Calculations on Ga₂Zn₃Mg₈ (space group No. 65) with DFT-r2SCAN yield an intraband plasma frequency of 5.06 eV, an rms band velocity at the Fermi level of 7.63 ×10⁵ m/s, a figure of merit ρ0λ of 15.4 ×10⁻¹⁶ Ω m², a minimum plasma energy ħω_p of 4.83 eV, a highest plasma frequency ωp in any direction of 5.42 eV and a ρ0λ along the best axis of 13.7 ×10⁻¹⁶ Ω m².
With DFT-r2SCAN, we obtain for Pb₃Zn₃PoO₁₄P₂ (space group No. 150) an electron DOS mass mde of 14 m_e, a Nc at 300 K of 1.2e+21 cm⁻³, an energy separation to the next conduction band of 1.15 eV, an effective mass of a hole (m*h) of 5.8 m_e, a hole DOS effective mass of 6.7 m_e and an effective density of states in the valence band at 300 K of 4.4e+20 cm⁻³.
Calculations on Pt₂CaBa₃O₉ (space group No. 164) with DFT-r2SCAN yield a G-modulus of 68.6 GPa, a modulus of elasticity of 176 GPa, a Poisson's ratio σ of 0.28, a crystallographic density Dx of 7.71 g/cm^3, a B of 134 GPa and a universal elastic anisotropy (AU) of 0.05.
Calculations on PtRhB (space group No. 31) with DFT-r2SCAN yield a G-modulus of 68.8 GPa, a modulus of elasticity of 189 GPa, a Poisson's ratio σ of 0.37, a crystallographic density Dx of 13.7 g/cm^3, a B of 252 GPa and a universal elastic anisotropy (AU) of 0.60.
Calculations on C₁₃H₁₆N₄O₅ (space group No. 9) with r²SCAN+rVV10 yield an electron effective mass along a direction 8° from [101] of 22 m_e and an electron effective mass along a direction 8° from [10−1] of 33 m_e.
Calculations on ordered Hf₀.₅Ti₀.₅NBr (space group No. 25) with r²SCAN+rVV10 yield a calculated lowest direct energy gap with spin–orbit effects of 1.31 eV.
Calculations on ULi₂Cl₆ (space group No. 163) with r²SCAN+rVV10 yield an electron DOS mass mde of 23 m_e, a Nc at 300 K of 2.7e+21 cm⁻³, an energy difference from the first conduction band to the next with the same spin of 0.00 eV, an energy of the opposite-spin conduction band minimum above the CBM of 0.77 eV, an effective mass of a hole (m*h) of 22 m_e and a hole DOS effective mass of 15 m_e.
Calculations on GaZnSr₆ (space group No. 139) with DFT-r2SCAN yield an incompressibility of 18 GPa.
With DFT-r2SCAN, we obtain for Tl substituting for Rb in RbCu2I3 (space group Pnma) (1 in 8) a lattice parameter a of 14.19 angstrom, a unit-cell edge length b of 5.214 angstrom, a c of 11.13 angstrom, a mean distance between the dopant and its 10 nearest neighbours of 3.862 angstrom and a relative change in mean atomic volume of -0.753 %.
With DFT-r2SCAN, we obtain for ZnNi₃CaC (space group No. 191) a ΔHf of -0.26 eV per atom.
Calculations on CoSrB (space group No. 129) with r²SCAN+rVV10 yield an elastic constant C11 of 188 GPa, an elastic constant C12 of 27.6 GPa, an elastic constant C13 of 16.2 GPa, an elastic constant C33 of 78.7 GPa, an elastic constant C44 of 8.8 GPa and an elastic constant C66 of 73.4 GPa.
Calculations on a Li atom occupying a Cd lattice site in CdSiSb₂ (space group No. 122) with DD-RSH-CAM yield an acceptor level (0/−) above Ev of 0.01 eV and an acceptor level (0/−) below Ec of 0.93 eV.
With DFT-PBEsol, we obtain for Al₂Ca₃Ge₄(010) surface (space group No. 12) (6.1 Å film) a surface energy γ of 0.99 J m⁻².
With DFT-r2SCAN, we obtain for Al₃Be₂Cu₅Y₂ (space group No. 59) an average volume per atom of 14.8 Å³/atom.
Calculations on gallium selenide (0001) (P6₃/mmc) covered by diplatinum silicide (100) (I4/mmm) with r²SCAN+rVV10 (remark: this method failed a lab check: work of separation) yield a separation work of 0.50 J m⁻².
With DFT-r2SCAN, we obtain for OsPrBa₂O₆ (space group No. 225) an electron effective mass m* of 0.71 m_e.